formula, space group, system, functional, remark, result
BaSrGa, C2/m, -, DFT (r2SCAN), -, N(EF) 0.70 per eV per atom
MnAu6Zn12, R-3, -, DFT (r2SCAN), -, (ρλ)_max (worst transport axis) 17.1 ×10⁻¹⁶ Ω m²; degree of spin polarization of the current 22 %
monoclinic ZnInGeAs3 (100) surface, "Cm, monoclinic", -, r²SCAN+rVV10, -, surface energy γ 0.81 J/m^2
Sc4Bi3Sb, P2/c, -, hybrid DFT (HSE06), -, theoretical band gap in the presence of spin-orbit coupling 0.00 eV
tetragonal FeAgAl2, "P4/mmm, tetragonal", -, DFT (r2SCAN), -, imaginary part of the dielectric constant due to interband transitions at 0.5 eV 30; imaginary part of the dielectric constant due to interband transitions at 0.75 eV 14; imaginary part of the dielectric constant due to interband transitions at 1 eV 14; imaginary part of the dielectric constant due to interband transitions at 1.25 eV 18; imaginary part of the dielectric constant due to interband transitions at 1.5 eV 26; imaginary part of the dielectric constant due to interband transitions at 2 eV 14
rhombohedral Zr3TaFe8 (11-20) surface, "R3m, rhombohedral", -, DFT (r2SCAN), -, surface energy γ 2.56 J/m^2
orthorhombic Co2NiGe2, "Pmma, orthorhombic", -, DFT (r2SCAN), -, magnetic moment 0.15 μB per atom
tetragonal Ba2PdAu, "P4/mmm, tetragonal", -, DFT (r2SCAN), -, E_f -0.65 eV per atom
tetragonal Mg2Zn2Al (100) surface, "P4/mbm, tetragonal", 13.2 Å thick layer, hybrid DFT (HSE06), -, E_vac − EF 3.72 eV
monoclinic Ca7TiIr16O48, "C2/m, monoclinic", -, DFT (r2SCAN), the magnetic order is undecided, maximum local magnetic moment 0.72 μB; magnetization 0.00 T; energy of the lowest non-ferromagnetic order relative to the ferromagnetic state -27 meV per magnetic atom
orthorhombic TiIrCu, "Cmcm, orthorhombic", -, DFT (r2SCAN), -, V/N 14.5 Å^3/atom
rhombohedral Sc2Te3, "R-3c, rhombohedral", -, r²SCAN+rVV10 shifted to the HSE06 gap, -, index of refraction at 589 nm for light polarized perpendicular to the c-axis 4.17; refractive index at 589 nm for light polarized along c 3.75
"cubic ScPd3(100) on a bcc tungsten(100) substrate, coincidence cell 3", -, -, r²SCAN+rVV10, -, interfacial work of separation 4.25 J/m^2; shortest film–substrate distance 2.49 Å; junction contact potential 0.228 eV
Ba2Cu3P4, Ibam, electrons, HSE06+SOC, -, 600 K Seebeck coefficient when doped to 1e+18 carriers per cubic centimeter -3 uV/K; 600 K Seebeck coefficient when doped to 1e+19 carriers per cubic centimeter -3 uV/K; 600 K Seebeck coefficient when doped to 1e+20 carriers per cubic centimeter -2 uV/K; 600 K Seebeck coefficient when doped to 1e+21 carriers per cubic centimeter 7 uV/K
NbPt, Amm2, -, PET-MAD-S 1.6 (machine-learned potential), -, frequency of the lowest Γ-point optical mode (negative values denote imaginary frequencies) 81.47 1/cm
SrZnGa3, I-4m2, -, DFT (r2SCAN), -, (ρλ)_max (worst transport axis) 29.5 ×10⁻¹⁶ Ω m²
D1a TiCu4, -, (001) plane strained biaxially by +4.5%, DFT (LDA), -, density of states within about 0.2 eV of the Fermi energy 0.449 states/eV per atom
cubic Sr2TaWO6, "Fm-3m, cubic", -, r²SCAN+U, -, E_f -2.99 eV per atom
monoclinic ZnBe2Te3, "Cc, monoclinic", -, r²SCAN+rVV10, -, theoretical VBM–CBM gap 2.34 eV
glassy Al2O3, -, "Fe interstitial defect (Fe_i), mean value for the sites sampled", hybrid DFT (HSE06), this method missed its lab check; a learned potential made the glass, "vertical defect level above Ev, charge state 0 to +1 3.09 eV; vertical defect level below Ec, charge state 0 to +1 2.37 eV"
Y2ZnC, P63/mmc, -, hybrid DFT (HSE06), doubtful: it relaxed to a cell whose proportions differ from the given one's by over 8%, V/N 21.8 Å^3/atom
1T-ZrTe2, P-3m1, "Pt substituting for Zr, 1 in 9", hybrid DFT (HSE06), doubtful, density of states within about 0.4 eV of the Fermi energy 0.175 states/eV per atom
rhombohedral BiAuSe2, "R-3m, rhombohedral", -, hybrid DFT (HSE06), -, theoretical direct band gap 1.98 eV; theoretical band gap in the presence of spin-orbit coupling 0.65 eV; theoretical smallest direct gap including spin–orbit coupling (SOC) 1.21 eV
orthorhombic Ti3Ga5, "Pmmm, orthorhombic", -, TM, -, V/N 15.1 Å^3/atom
TiTaSn, -, "(001)-cut slab, ≈7 Å thick, Sn → Sb substitution at the outermost Sn sites", PBEsol+DMFT, -, highest long-lived on-site d-electron moment in the paramagnetic (PM) phase 0.284 μB; maximum equal-time d-shell moment 1.674 μB; m*/m_band 1.238
glassy Hf-Ta-Lu-O (cation ratio Hf:Ta:Lu = 43:30:27), -, -, r²SCAN+rVV10, a learned potential made the glass, mass density ρm 8.99 g/cm³
PtPdCu6, P4/mmm, -, DFT (LDA), -, density of states within about 0.2 eV of the Fermi energy 0.394 states/eV per atom
Co4Pt3, I4/mmm, -, DFT (r2SCAN), -, Bader volume averaged over Co sites 10.5 Å3; Bader volume averaged over Pt sites 16.0 Å3
cubic KRaEuWO6, "F-43m, cubic", -, DFT (r2SCAN), -, site-resolved magnetic moment (Eu) 5.93 μB
monoclinic AgHgAsS3, "Cc, monoclinic", holes, r²SCAN+SOC, -, 600 K Seebeck coefficient when doped to 1e+18 carriers per cubic centimeter 715 uV/K; 600 K Seebeck coefficient when doped to 1e+19 carriers per cubic centimeter 517 uV/K; 600 K Seebeck coefficient when doped to 1e+20 carriers per cubic centimeter 322 uV/K; 600 K Seebeck coefficient when doped to 1e+21 carriers per cubic centimeter 143 uV/K
YNiAl4Ge2, R-3m, -, DFT (r2SCAN), -, "plasma frequency 3.5 eV; vF,rms 0.75 ×10⁶ m/s; density of states at the Fermi level for both spins 0.15 per eV per atom; electron-phonon interaction constant λel-ph 0.18; transport e-ph coupling strength (λtr) 0.17; median phonon energy weighted by α_tr²F(ω)/ω 27 meV"
BeCdSn2SbAs3, Cm, -, DFT (r2SCAN), -, frequency of the lowest Γ-point optical mode (negative values denote imaginary frequencies) 55.43 1/cm